SrLa$_{2}$S$_{2}$F$_{4}$ [I4/mmm], F-site vacancy ($\mathrm{V_{F}}$), at the allowed chemical potentials that minimize its formation energy by r2SCAN with HSE06 band edges -> formation energy with the Fermi level at midgap -0.23 eV
CoP$_{2}$ (cobalt diphosphide) [P2$_{1}$/c], Se replacing P ($\mathrm{Se_{P}}$), Wyck. 4e, frac. coords [0.34, 0.63, 0.13] by HSE (remark: further charges may be stable) -> trap level E$_{t}$ − E$_{v}$ (1+/0) 0.75 eV, trap depth E$_{c}$ − E$_{t}$ (1+/0) 0.02 eV
wurtzite beryllium monoxide, Be-site vacancy paired with Li replacing Be ($\mathrm{V_{Be}}$–$\mathrm{Li_{Be}}$) by HSE (remark: Li_Be–v_Be(+1) can rearrange into a lower defect; Li_Be–v_Be can rearrange into a lower defect) -> association energy for ($\mathrm{Li_{Be}}$–$\mathrm{V_{Be}}$)$^{1+}$ formed from $\mathrm{Li_{Be}}^{0}$ + $\mathrm{V_{Be}}^{1+}$ (energy cost of separating the pair) 0.27 eV
CrP [Cmcm] by r²SCAN -> formation energy per atom -0.15 eV per atom; vs lab value: CrP (Pnma): formation enthalpy -106.7 kJ/mol (298 K, relative to red phosphorus)
Sr$_{0.47}$Si$_{0.26}$Al$_{0.2}$Y$_{0.07}$O$_{x}$ glass by HSE (remark: a learned potential made the glass) -> calculated band gap including tail states 4.990 eV
Rb3Sc3TiS8 [R-3m] by r2SCAN+rVV10 -> absolute value of the nuclear quadrupole coupling constant of scandium 3.61 MHz, Sc NQR frequency ν$_{NQR}$ (highest line) 0.699 MHz, principal EFG component V$_{zz}$ at the Ti site 0.143 ×10²¹ V/m², asymmetry parameter of the electric field gradient at Ti 0.00, absolute value of the nuclear quadrupole coupling constant of titanium 0.852 MHz, Ti NQR frequency ν$_{NQR}$ (highest line) 0.183 MHz
SrYAgTe$_{3}$ [Cmcm] by r2SCAN+rVV10 shifted to the HSE06 gap -> n$_{a}$(589 nm) 3.23, refractive index for 589 nm light polarised parallel to the b-axis 3.28, refractive index along the c axis at 589 nm 3.22
Cs$_{2}$AgPmCl$_{6}$ [Fm$\bar{3}$m] by r2SCAN+rVV10 -> V/N 31.2 Å3/atom
LaPd$_{2}$Bi [Pmmn] by r²SCAN -> imaginary part of the interband dielectric function at 0.5 eV 35, imaginary part of the interband dielectric function at 0.75 eV 32, imaginary part of the interband dielectric function at 1 eV 32, imaginary part of the interband dielectric function at 1.25 eV 26, imaginary part of the interband dielectric function at 1.5 eV 23, imaginary part of the interband dielectric function at 2 eV 13
Ga$_{2}$TeSe$_{4}$ [I4/m] by r2SCAN+rVV10 -> ΔE$_{hull}$ 0.0 meV/atom, cohesive energy per atom 3.28 eV per atom, ρ$_{calc}$ 5.36 g/cc, energy of formation including the spin-orbit interaction -0.509 eV per atom
CuAuWTe$_{4}$ [P2$_{1}$/m] by r²SCAN -> maximum atomic magnetic moment μ$_{max}$ 0.19 μB, μ$_{0M}$ 0.00 T, magnitude of the spin polarisation P at the Fermi energy 0.00 %, energy gain of the FM state over the most stable alternative spin configuration -9 meV per magnetic atom
Pd3Pt2Au2 [P-1] by r²SCAN -> ⟨q$_{Bader}$⟩(Pd) 0.11 e, ⟨q$_{Bader}$⟩(Pt) -0.11 e, ⟨q$_{Bader}$⟩(Au) -0.05 e
Ga$_{3}$HfCl$_{7}$ [Cm] by r2SCAN+rVV10 shifted to the HSE06 gap -> refractive index n at 589 nm for polarisation normal to (100) 2.11, refractive index for 589 nm light polarised parallel to the b-axis 2.16, refractive index along the c axis at 589 nm 2.22
TiN (100) deposited on K$_{2}$Se (110) by r2SCAN+rVV10 -> shortest distance across the interface 2.95 Å, interface dipole barrier 0.944 eV
Ni$_{5}$Zn [Pmmn] by r²SCAN -> total magnetic moment per atom 0.47 Bohr magnetons per atom
Hf$_{9}$W$_{4}$Se(21$\bar{3}$0) surface [P6$_{3}$/mmc] by r²SCAN -> surface formation energy 1.92 J/m^2